Q: What does r2SCAN give for MgNb4C2 (space group P63/mmc)?
A: The unit cell volume (14 atoms) is 212.8 Å³.